Calculated properties

Task: estimate the r²SCAN result for BaNiHfS3 in P21/m, monoclinic.
Answer: Ba 5d partial density of states at the Fermi level per eV per Ba atom 0.071, Ni 3d partial density of states at the Fermi level per eV per Ni atom 0.37, Hf 5d partial density of states at the Fermi level per eV per Hf atom 0.20 and S 3p partial density of states at the Fermi level per eV per S atom 0.052

Task: estimate the r²SCAN result for CaTaSbO6 in P-31c, trigonal (600 K).
Answer: lattice thermal conductivity 3.2 W m-1 K-1, κ_L (isotopically pure) 3.2 W m-1 K-1, κ_ph with boundary scattering for 100 nm grains 2.5 W m-1 K-1, lattice thermal diffusivity α_L 1.1 mm²/s, constant-volume heat capacity 2.85 MJ/(m³ K) and anharmonic phonon line width in % of frequency (heat-capacity-weighted average) 3.6

Task: estimate the HSE06 + SOC result for holes in Sr5(AsO4)3F in P63/m, hexagonal (remark: The holes are so heavy that they may hop rather than move in bands, which the calculation assumes).
Answer: thermoelectric power at 900 K and a carrier density of 1e+18 cm⁻³ 847 μV/K, thermoelectric power at 900 K and a carrier density of 1e+19 cm⁻³ 649 μV/K, thermoelectric power at 900 K and a carrier density of 1e+20 cm⁻³ 451 μV/K and thermoelectric power at 900 K and a carrier density of 1e+21 cm⁻³ 253 μV/K

Q: What does r²SCAN give for Sc4CoPdCu2 in R-3m?
A: The theoretical band gap is 0.00 eV.

Q: What does HSE06@PBE give for CsO3Cl(11-20) in R3m, rhombohedral (12.7-Å-thick slab)?
A: The theoretical min. direct gap is 6.892 eV.

Task: estimate the r²SCAN result for BaSrCu2As2 in P-3m1.
Answer: DOS(E_F) 0.061 per eV per atom

Q: What does r²SCAN give for ordered Na0.375Li0.625Br in R-3m, rhombohedral?
A: The electron effective mass is 0.36 m₀.

Task: estimate the r²SCAN result for Ca3Sn in P63/m, hexagonal.
Answer: 5s orbital population per Sn atom (occupied states) 1.7, barycentre of the filled part of the Sn 5s band referenced to the Fermi energy -7.51 eV, 5p orbital population per Sn atom (occupied states) 4.5 and barycentre of the filled part of the Sn 5p band referenced to the Fermi energy -2.10 eV

Q: What does GGA-PBEsol give for Ba2AgP in R-3m, rhombohedral?
A: The B_0 is 24 GPa.

Q: What does r²SCAN with HSE06 band edges give for antisite Ga on the N sublattice in Mg2GaPN4 in Pmn21, orthorhombic (Wyckoff position 4b at (0.22, 0.81, 0.09), most favourable chemical potential limit for the defect) (remark: further charges may be stable)?
A: The formation energy for E_F in the middle of the band gap is 5.01 eV.

Task: estimate the r²SCAN result for Sc2Fe12P7 in Pm (remark: metallic, and in good metals electrons carry most of the heat).
Answer: Θ_D 489 K and theoretical minimum κ_L 1.3 W m-1 K-1

Task: estimate the r²SCAN result for CsNaAgH3 in P21/m, monoclinic.
Answer: distance to the convex hull 67 meV atom⁻¹, cohesive energy 2.06 eV atom⁻¹ and mass density 3.56 g/cm^3